[DFT-PBEsol] tetragonal CoMn₃ [P4/nmm, No. 129] (remark: doubtful): C13 = 173.3 GPa, C33 = 359.0 GPa, C44 = 196.1 GPa, largest atomic spin magnetic moment = 0.687 μB, Voigt-Reuss-Hill Poisson ratio ν_VRH = 0.247, v_L (polycrystal) = 6.964 km/s
[r2SCAN + spin-orbit coupling] SnSb2Te4 [R-3m] (remark: The undoped crystal's own electrons and holes change the coefficient by 10 μV/K or more up to 10¹⁸ per cm³ at 300 K, up to 10¹⁹ at 600 K and up to 10²⁰ at 900 K, and the second set's often at heavier doping and lower temperature too. Those values hang on the gap, and on giving electrons and holes the same relaxation time. r2SCAN usually makes a gap too narrow. HSE06 gives these bands a gap of 0.12 eV): undoped conductivity σ along lattice vector a divided by scattering time τ at 600 K = 1.9 ×10¹⁸ per Ω m s, undoped conductivity σ along lattice vector a divided by scattering time τ at 900 K = 5.6 ×10¹⁸ per Ω m s, σ_cc/τ at zero doping and T = 600 K = 0.66 ×10¹⁸ per Ω m s, σ_cc/τ at zero doping and T = 900 K = 2.4 ×10¹⁸ per Ω m s
[DFT (r2SCAN)] Rb2Sr2WO6 [C2/m]: distance to the convex hull = 63 meV/atom, cohesive energy = 5.26 eV per atom, crystal density = 5.07 g cm⁻³, formation energy per atom including spin-orbit coupling = -2.519 eV per atom
[r2SCAN+rVV10 with HSE06 band edges] Bi(0001)/MgWO₄(010) (wolframite structure): φ_Bn = 1.25 eV
[DFT (r2SCAN)] rhombohedral NaHF₂ (sodium acid fluoride) [R-3m, No. 166], T/K = 300: median group velocity of heat-carrying phonons = 2.7 km/s
[DFT (r2SCAN)] monoclinic Pd₃Pt₂Bi₂ [C2/m, No. 12]: number of 4d electrons per palladium atom in filled states = 9.3, DOS-weighted average of E − E_F over occupied Pd 4d states = -2.62 eV, number of 5d electrons per platinum atom in filled states = 9.1, DOS-weighted average of E − E_F over occupied Pt 5d states = -3.16 eV, number of 6s electrons per bismuth atom in filled states = 1.8, DOS-weighted average of E − E_F over occupied Bi 6s states = -11.15 eV
[DFT (r2SCAN)] rhombohedral Au₃In₃Sb [R-3, No. 148]: Drude plasma energy ħΩ_p = 5.10 eV, Fermi velocity v_F (rms) = 7.83 ×10⁵ m/s, ρλ = 16.0 ×10⁻¹⁶ Ω m², minimum plasma frequency = 4.60 eV, largest principal plasma frequency = 5.34 eV, ρλ along the most favorable axis = 14.8 ×10⁻¹⁶ Ω m²
[DFT (r2SCAN)] SrAlGeF [P4/nmm], at 600 K: frequency at 50% cumulative lattice thermal conductivity for 100 nm grains = 87 cm^-1, frequency at 90% cumulative lattice thermal conductivity for 100 nm grains = 263 cm^-1
[DFT (r2SCAN)] cubic CuNiMn₄Se₈ [F-43m, No. 216]: magnetic moment on the copper atom = -0.18 μB, magnetic moment on the nickel atom = -1.08 μB, magnetic moment on the manganese atom = 3.77 μB
[r2SCAN+rVV10] orthorhombic RbFeS₂ [Immm, No. 71]: electron effective mass along [100] = 2.9 m_e, m_e* along b = 12 m_e, conduction-band effective mass along c = 48 m_e
[DFT (r2SCAN)] monoclinic BaPd₄As₆ [C2/c, No. 15]: mean atomic volume = 20.1 A^3/atom
[r2SCAN + spin-orbit coupling] tetragonal V₅W₂Fe [I4/mmm, No. 139]: orbital moment of W for c-axis magnetisation = -0.005 μB, μ_orb of W (spins ∥ a) = -0.003 μB, μ_orb of Fe (spins ∥ a) = 0.049 μB
[DFT-PBEsol] monoclinic Zr₂CoGe [P2₁/m, No. 11]: computed band gap E_g = 0.00 eV
[DFT (r2SCAN)] KLiGeO3 [Cmcm]: distance to the convex hull = 38 meV/atom, cohesive energy = 4.47 eV per atom, crystal density = 3.84 g cm⁻³
[DFT (r2SCAN)] maleevite (BaSi₂B₂O₈), T/K = 600: lattice thermal conductivity = 2.8 W m⁻¹ K⁻¹, isotope-pure lattice thermal conductivity (LTC) = 2.8 W m⁻¹ K⁻¹, lattice thermal conductivity κ_L for 100 nm grains = 2.4 W m⁻¹ K⁻¹, thermal diffusivity of the lattice = 0.94 mm²/s, volumetric heat capacity at constant volume = 2.95 MJ/(m³ K), heat-capacity-weighted anharmonic linewidth-to-frequency ratio in percent = 2.6
[DFT (r2SCAN)] hexagonal Co₅Ir [P-62m, No. 189]: reflectivity for light of wavelength 450 nm = 66 %, reflectivity for light of wavelength 550 nm = 68 %, reflectivity for light of wavelength 633 nm = 66 %, reflectivity for light of wavelength 650 nm = 66 %
[DFT (r2SCAN)] AgAuGa4 [P4/mmm]: reflectance dip wavelength = 670 nm, dip reflectance = 59 %
[DFT (r2SCAN)] tetragonal HfTiCu₄Al₂ [P4/mmm, No. 123]: Hf 5d projected DOS at the Fermi level (states/eV per Hf atom) = 0.58, Ti 3d projected DOS at the Fermi level (states/eV per Ti atom) = 1.04, Cu 3d projected DOS at the Fermi level (states/eV per Cu atom) = 0.084, Al 3p projected DOS at the Fermi level (states/eV per Al atom) = 0.18
[DFT (r2SCAN)] tetragonal Mg₂Ir₅PtB₂ [P4/mbm, No. 127]: Fermi-level density of states g(E_F) in the presence of SOC = 0.53 per eV per atom, atomization energy per atom with SOC = 5.66 eV per atom
[DFT (r2SCAN)] cubic Ni₄CoFeS₈ [F-43m, No. 216]: V_zz at the Ni nucleus = -1.83 ×10²¹ V/m², EFG asymmetry parameter η at the Ni site = 0.00, absolute value of the nuclear quadrupole coupling constant of nickel = 7.17 MHz, highest zero-field quadrupole resonance frequency of the Ni nuclei = 3.59 MHz, V_zz at the Co nucleus = 0.00 ×10²¹ V/m², V_zz at the Fe nucleus = 0.00 ×10²¹ V/m²
[DFT (r2SCAN)] Pd4GeSi3 [Pm]: V_zz at the Ge nucleus = -5.94 ×10²¹ V/m², EFG asymmetry parameter η at the Ge site = 0.18, absolute value of the nuclear quadrupole coupling constant of germanium = 28.2 MHz, highest zero-field quadrupole resonance frequency of the Ge nuclei = 4.68 MHz
[r2SCAN with HSE06 band edges] film of Cd on ZnTe(110) (remark: this method failed a lab check: a barrier's change between two contacts on one III–V crystal; this method failed a lab check: a barrier's change between two nitrides or other such compounds on Si or Ge): φ_Bn = 1.27 eV, φ_Bp = 0.686 eV
[HSE06 + spin-orbit coupling] interface of ZnCdTe (Zn fraction 0.9375) with ZnMgTe (Zn fraction 0.875) (substrate: Zn₀.₈₇₅Mg₀.₁₂₅Te(001)): conduction band offset of Zn₀.₈₇₅Mg₀.₁₂₅Te with respect to Zn₀.₉₃₇₅Cd₀.₀₆₂₅Te = 0.018 eV, valence band offset of Zn₀.₉₃₇₅Cd₀.₀₆₂₅Te with respect to Zn₀.₈₇₅Mg₀.₁₂₅Te = 0.108 eV, computed band gap of Zn₀.₉₃₇₅Cd₀.₀₆₂₅Te = 1.888 eV, computed band gap of Zn₀.₈₇₅Mg₀.₁₂₅Te = 2.013 eV
[DFT (r2SCAN)] tetragonal Nb₃Ru₄Zn [I4/mmm, No. 139]: formation enthalpy = -0.36 eV per atom
[r2SCAN with HSE06 band edges] rhombohedral Sr₂Zr₇O₁₆ [R-3, No. 148], nitrogen on the oxygen site, on the 6c site with fractional coordinates (0, 0, 0.43) (remark: further charges may be stable): (2+/3+) charge transition level above the VBM = 1.48 eV, (2+/3+) charge transition level below the CBM = 4.19 eV, (+/2+) charge transition level above the VBM = 1.68 eV, (+/2+) charge transition level below the CBM = 3.99 eV, (-/+) charge transition level above the VBM = 2.06 eV, (-/+) charge transition level below the CBM = 3.61 eV
[MACE-MPA-0 (machine-learned potential)] cubic Be₄OsGe [F-43m, No. 216]: compression modulus = 305 GPa
[r2SCAN+rVV10] SrAg5Te4 [Immm]: compression modulus = 44 GPa
[DFT-PBEsol] hexagonal MoTcP₂ [P-6m2, No. 187]: formation enthalpy = -0.67 eV per atom
[SCAN] rocksalt columbium carbide [Fm-3m, No. 225], +0.8% isotropic strain within the (110) plane: density of electronic states g(E) within roughly 0.2 eV on either side of the Fermi level = 0.357 states/eV per atom, Fermi-surface average of v_F = 8.288 10⁵ m/s
[DFT (r2SCAN)] tetragonal VNiGa₂ [P4/mmm, No. 123]: net spin moment = 0.00 μB per atom
[hybrid DFT (HSE06)] triclinic Ba₁₂HgPt₅O₁₈ [P-1, No. 2]: net spin moment = 0.00 μB per atom
[hybrid DFT (HSE06)] H as an interstitial at the interface of NiGe(101) on Ge(111), 1.79×10¹⁴ per cm² (remark: a coarse k-mesh; an idealized interface; the same calculation in r2SCAN failed its lab check): ΔΦ_Bn (doped − undoped) = 0.16 eV